Calculated properties

[r2SCAN shifted to the HSE06 gap] Rb2IrH7 (C2/c): direct absorption edge (α = 1 μm⁻¹) = 5.51 eV, calculated energy difference ΔE (absorption onset minus band gap) = 0.27 eV, direct absorption edge (α = 10 μm⁻¹) = 6.04 eV, α_direct at λ = 589 nm = 0.00 per μm, theoretical maximum power conversion efficiency of a 0.5 μm thick solar cell from direct absorption = 0.0 %
[PBEsol] HgMn3Se3Te (P3m1) (remark: not the ground state): G_Hill = 11.85 GPa, VRH Young's modulus = 32.79 GPa, elastic constant C11 = 64.72 GPa, elastic constant C12 = 41.68 GPa, elastic constant C13 = 37.42 GPa, elastic constant C33 = 61.77 GPa
[r2SCAN+rVV10] C6H8NNaO5 (Ima2): electric field gradient (EFG) Vzz at sodium nuclei = 0.80 ×10²¹ V/m², asymmetry parameter of the electric field gradient at Na = 0.04, magnitude of CQ(Na) = 2.02 MHz, highest ν_NQR(Na) = 1.01 MHz, electric field gradient (EFG) Vzz at nitrogen nuclei = -2.50 ×10²¹ V/m², asymmetry parameter of the electric field gradient at N = 0.57
[r2SCAN+rVV10] Mn2CoS2O4 (Cm): density = 4.238 g/cc, average nearest-neighbor distance ⟨dNN⟩ = 1.974 Å, cell length a = 15.36 Å, lattice constant b = 2.889 Å, lattice constant c = 5.247 Å, ∠(a, c) of the conventional cell = 90.90 degrees